First-principles data

According to DFT-PBEsol, YCoGa5 (P4/mmm) ((001) plane strained biaxially by +1.5%) has a volume per atom of 17 A^3/atom.
According to DFT-PBEsol, MgCdZn2O4 (I-4m2) ((001) plane strained biaxially by +3%) has a calculated lowest direct bandgap of 1.875 eV.
At the r2SCAN+rVV10 with HSE06 band edges level, a vertical MoxW1−xTe2 (x = 0.5)/WSe2 heterostructure of monolayers (remark: this method failed a lab check: barrier for holes) shows a valence band offset Ev(bottom layer) − Ev(top layer) of -0.284 eV.
At the rSCAN level, B5P2AsBi2 (P1) (remark: doubtful: it includes the strain energy of another functional's geometry) shows a formation energy from the elements of 0.2 eV atom⁻¹.
At the r2SCAN with spin-orbit coupling level, La3Au3Bi4 (I-43d) shows a valence-band-edge spin splitting calculated with r²SCAN of 25 meV, a r2SCAN spin splitting at the conduction band minimum of 0.000 meV and a valley splitting at the valence band maximum (r2SCAN) of 0.000 meV.
At the DFT-PBEsol level, Ga4BP5 (I-4) shows a lowest q = 0 optical phonon frequency ν_opt (minus sign if imaginary) of 123.7 1/cm, a mean clamped-ion dielectric constant of 11.03, a mean κ_lat (T = 300 K) of 38.27 W/(m K), a κL (⊥ c, 300 K) of 38.57 W/(m K), a lattice thermal conductivity κL along c at 300 K of 37.68 W/(m K) and a directionally averaged lattice thermal conductivity at 300 K without isotope scattering of 39.89 W/(m K).
At the HSE06+D3 level, Zn4Ga7O4N7HF (Pmn21) shows a volume per atom of 11 A^3/atom.
According to HSE06+D3, Pd2Al (Pnma) has a formation energy from the elements of -1.0 eV atom⁻¹.
At the DFT (r2SCAN) level, Ca2RhGe2 (C2/m) shows a C44 of 48.8 GPa, a C55 of 43.1 GPa, a C66 of 46.9 GPa, a C15 of -9.7 GPa, a C25 of 7.2 GPa and a C35 of -1.6 GPa.
According to r2SCAN+U, BiMnSbO6 (P-31c) has an average spin moment ms per Mn site including the moments it induces of 3 μB.
According to r2SCAN+rVV10, KLiNbBr6 (C2/c) has a valence-band effective DOS at 300 K of 2.5e+20 cm⁻³, an E(VB) − E(VB−1) in the spin channel of the valence-band maximum of 0.00 eV and an absolute VBM↑–VBM↓ separation of 1.85 eV.
At the r2SCAN+rVV10 with HSE06 band edges level, antisite sulfur on the tungsten sublattice (SW) in W3Se4S2 (P-6m2) (Wyckoff site 2h, x = 1/3, y = 2/3, z = 0.32) (remark: further charges may be stable; The perfect crystal gains by a distortion that a defect or a carrier set off in another calculation, so it is probably unstable at 0 K, and these numbers are for the undistorted form) shows a no. of unpaired electrons for defect charge +1 of 1, a no. of unpaired electrons for defect charge 0 of 0.00 and a no. of unpaired electrons for defect charge -1 of 1.
According to DFT (r2SCAN), AgBiOS (P4/nmm) (remark: has imaginary modes) has a lowest phonon frequency ω_min (imaginary shown as negative) of -32 1/cm, an upper limit of the phonon spectrum of 505 1/cm and an ωLO,max at Γ of 504 1/cm.
According to DFT (r2SCAN), the (101) surface of TbCo2Si2 (I4/mmm) (Si termination above Co) has an electron work function of 4.9 eV.
According to r2SCAN+rVV10, a film of Pd7Se2(100) [P21/c] on MoO2(010) [P21/c] has a work of separation W_sep of 1.02 J/m², a minimum distance across the interface d_min of 2.05 Å and a ΔΦ (film relative to the substrate) of -0.979 eV.
According to hybrid DFT (HSE06), Sn on Bi's site in Bi7Nb3O18 (P1) (site 1a at 0.91 0.71 0.41) has a (−/+) level relative to the valence band maximum of 1.75 eV and a (−/+) level's depth below the conduction band minimum of 1.50 eV.
According to DFT (r2SCAN), InPd (P63/mmc) has a lowest q = 0 optical phonon frequency ν_opt (minus sign if imaginary) of 122.1 1/cm.
At the DFT (r2SCAN) level, ordered Hf0.75Zr0.25Co (R-3m) shows a calculated fundamental gap including spin–orbit effects of 0.00 eV.
At the PET-OMat-S (machine-learned potential) level, Pt4Ni (C2/m) shows a volume per atom of 15 A^3/atom.
At the rSCAN level, Co3InAl2 (P4/mmm) shows a DOS within ~0.2 eV of EF of 0.456 states/eV per atom.
According to r2SCAN+D4, the (100) surface of ordered Na0.8Li0.2I (Immm) (4.4 Å thick layer) has a surface ionization energy of 6.1 eV.
According to DFT (r2SCAN), MnFe (Pmma) has a ratio of absorption cross-section to particle volume for a small sphere suspended in water at wavelengths of 400 to 700 nm of 13 μm²/μm³ and a ratio of absorption cross-section to particle volume for a small sphere suspended in water at wavelengths of 700 to 1350 nm of 5.2 μm²/μm³.
According to DFT (r2SCAN), La3Y2NpN6 (C2/m) has a calculated band-gap energy of 0.0 eV.
According to the RPA on the volume (on r2SCAN's orbitals), CoMnO3(OH) (Pmn21) has a RPA atomic volume of 7.90 A^3/atom.